Task: estimate the MACE-MPA-0 (machine-learned potential) result for MgVBr6 in R-3.
Answer: unit-cell volume (hexagonal axes) 656.7 Å³ and number of formula units Z 3

Q: What does DFT (r2SCAN) give for LiPd in I41/amd?
A: The unit-cell volume (8 atoms) is 110.1 Å³.

Q: What does DFT (r2SCAN) give for LiBH4 in Pnma?
A: The unit-cell volume (24 atoms) is 205.7 Å³ and the volume per atom is 8.570 Å³.

Task: estimate the r2SCAN+U result for RbCaVF6 in Imma.
Answer: unit-cell volume 563.4 Å³ and number of formula units Z 4

Q: What does DFT (r2SCAN) give for AgSbTeO6 in P-31c?
A: The unit-cell volume is 247.9 Å³, the number of atoms in the cell is 18 and the volume per atom is 13.77 Å³.

Q: What does DFT (PBE) give for Fe2AuGe2 in Pmma?
A: The unit-cell volume is 150.8 Å³, the number of formula units Z is 2 and the volume per atom is 15.08 Å³.

Q: What does PBE+D4 give for In3P2As in Imm2?
A: The unit-cell volume (12 atoms) is 320.8 Å³.

Q: What does DFT (r2SCAN) give for Nb4Au in Fmmm?
A: The unit-cell volume is 355.8 Å³ and the number of atoms in the cell is 20.

Task: estimate the DFT (PBE) result for Sc5In3 in P6_3/mcm.
Answer: unit-cell volume 385.6 Å³ and number of formula units Z 2

Task: estimate the hybrid DFT (HSE06) result for HfTaPd10 in C2/m.
Answer: unit-cell volume (Z = 2) 368.7 Å³

Q: What does SevenNet-0 (machine-learned potential) give for Cu2ZnPbSe4 in I-42m?
A: The unit-cell volume (Z = 2) is 396.9 Å³ and the volume per atom is 24.81 Å³.

Q: What does GFN1-xTB (tight binding) give for indium phosphide (InP)?
A: The unit-cell volume (8 atoms) is 213.3 Å³ and the volume per atom is 26.66 Å³.

Task: estimate the DFT (PBEsol) result for rock-salt lead selenide.
Answer: unit-cell volume 226.3 Å³ and number of formula units Z 4

Q: What does DFT (PBE) give for CoNi3B2 in Fmm2?
A: The unit-cell volume (Z = 4) is 210.0 Å³ and the volume per atom is 8.750 Å³.

Task: estimate the DFT (r2SCAN) result for SnPb3Se4 in Pm-3m.
Answer: unit-cell volume 231.7 Å³, number of atoms in the cell 8 and volume per atom 28.96 Å³

Q: What does DFT (r2SCAN) give for spinel zinc gallate in Fd-3m?
A: The unit-cell volume is 581.8 Å³ and the number of formula units Z is 8.